PBE predicts that ordered Ge0.25Si0.75 (R3m, No. 160) (ε_biax = -2% in the (0001) plane) has a lowest zone-center optical phonon frequency (negative if imaginary) of 93.75 1/cm.
HSE06 gives ordered In0.5Sc0.5N (P-4m2, No. 115) (constrained to the InGaN2 lattice) a theoretical band gap of 2.67 eV.